TaNbW₂Se₆S₂ (Pm, monoclinic) was studied in GFN1-xTB (tight binding), where its conventional cell volume equals 215.2 Å³ and its number of formula units Z equals 1.
Within PET-MAD-S 1.6 (machine-learned potential), TaNbC₂ (Pm, monoclinic) is found to have a unit cell volume of 134.6 Å³ and a number of atoms in the cell of 12.
BeCdSnGeP₄ (I4̄, tetragonal) was studied in HSE06 hybrid DFT, where its unit cell volume equals 338.6 Å³ and its number of atoms in the cell equals 16.
YGeTaO₆ (P312, trigonal) was studied in N12, where its cell volume V equals 107.5 Å³, its number of formula units Z equals 1 and its volume per atom equals 11.94 Å³.
HfPdSb (Pnma, orthorhombic) was studied in r2SCAN meta-GGA, where its cell volume equals 232.0 Å³ and its number of atoms in the cell equals 12.
RbMnAcBr₆ (P3̄1c, trigonal) was studied in r2SCAN+U+rVV10, where its unit-cell volume equals 681.8 Å³ and its number of formula units Z equals 2.
Within MACE-MPA-0 (machine-learned potential), Cd₂Hg₂SSe₃ (P3m1, trigonal) is found to have a volume of the unit cell (8 atoms) of 237.3 Å³.
AgZn5 (Cmmm) was studied in DFT (PBEsol), where its conventional cell volume (Z = 2) equals 172.6 Å³ and its volume per atom equals 14.39 Å³.
rock-salt magnesium selenide was studied in PBEsol+D3, where its unit cell volume (Z = 4) equals 158.6 Å³.
SnIrTe (P2₁/c, monoclinic) was studied in r2SCAN+rVV10, where its volume of the unit cell equals 270.0 Å³ and its number of atoms in the cell equals 12.
Within r2SCAN+D3(BJ), HfPtS₃Te (P3m1, trigonal) is found to have a unit cell volume of 137.0 Å³ and a number of formula units Z of 1.
Within r2SCAN+rVV10, Mg₂CrBi (Cmmm, orthorhombic) is found to have a unit cell volume (160 atoms) of 3499 Å³.
ZnInGaGeN₄ (I4̄, tetragonal) was studied in HSE06 hybrid DFT, where its unit cell volume (Z = 2) equals 196.3 Å³ and its volume per atom equals 12.27 Å³.
Within r2SCAN meta-GGA, Pd2Hg2PbTe (Cmcm) is found to have a unit-cell volume (24 atoms) of 561.1 Å³ and a volume per atom of 23.38 Å³.
Within r2SCAN meta-GGA, Mn2HgGa (P4/mmm) is found to have a unit cell volume (4 atoms) of 65.08 Å³.
Within PET-OMat-S (machine-learned potential), In₂SSe₂ (Cc, monoclinic) is found to have a unit cell volume (Z = 4) of 607.1 Å³.
CuO₂F (C222₁, orthorhombic) was studied in DFT (PBEsol), where its cell volume equals 166.3 Å³ and its number of formula units Z equals 4.
Within r2SCAN meta-GGA, Mg₂AgZn₃ (R3̄m, rhombohedral) is found to have a unit cell volume (hexagonal axes) of 299.7 Å³ and a number of formula units Z of 3.
Within r2SCAN meta-GGA, Ta₄V₆GeSi (P3̄m1, trigonal) is found to have a unit cell volume of 177.3 Å³, a number of formula units Z of 1 and a volume per atom of 14.78 Å³.
Cu₂InScO₄ (P3̄m1, trigonal) was studied in MACE-MPA-0+D3(BJ) (machine-learned potential), where its conventional cell volume (Z = 1) equals 107.3 Å³ and its volume per atom equals 13.41 Å³.
Within r2SCAN meta-GGA, BaSrZr2O6 (I-42m) is found to have a unit-cell volume (20 atoms) of 287.8 Å³.
Within r2SCAN meta-GGA, Sc₃SnN (Pm3̄m, cubic) is found to have a unit cell volume (5 atoms) of 87.80 Å³ and a volume per atom of 17.56 Å³.
Na₂Ca₃US₆ (C2/m, monoclinic) was studied in r2SCAN meta-GGA, where its unit cell volume (24 atoms) equals 551.0 Å³.
Cu₂MnAl Heusler alloy (Fm3̄m, cubic) was studied in vdW-DF-cx, where its volume of the unit cell equals 202.1 Å³, its number of atoms in the cell equals 16 and its volume per atom equals 12.63 Å³.
Within r2SCAN+D4, TaSe₅ (Cmcm, orthorhombic) is found to have a volume of the conventional unit cell (24 atoms) of 603.1 Å³.
In₂Ga₂AsSb₃ (R3̄m, rhombohedral) was studied in DFT-LDA, where its cell volume (hexagonal axes) equals 564.7 Å³ and its number of formula units Z equals 3.
ScAlSi₂ (P3̄m1, trigonal) was studied in r2SCAN meta-GGA, where its volume of the conventional unit cell (8 atoms) equals 142.5 Å³.
Within r2SCAN meta-GGA, potassium hexachloropalladate(IV) (K₂PdCl₆) (I4/mmm, tetragonal) is found to have a unit cell volume of 453.6 Å³, a number of atoms in the cell of 18 and a volume per atom of 25.20 Å³.
Within CHGNet 0.3.0 (machine-learned potential), zinc-blende InP (F-43m) is found to have a cell volume V (Z = 4) of 211.4 Å³.
TiNbN2 (Pmma) was studied in MS-B86bl, where its unit cell volume (Z = 2) equals 81.08 Å³.
Within r2SCAN meta-GGA, Ba₂Sr(O₂)₃ (P6̄2m, hexagonal) is found to have a unit-cell volume of 337.3 Å³, a number of formula units Z of 2 and a volume per atom of 18.74 Å³.
lead(II) thiocyanate (Pb(SCN)₂) (P4̄m2, tetragonal) was studied in r2SCAN meta-GGA, where its volume of the unit cell (7 atoms) equals 142.6 Å³.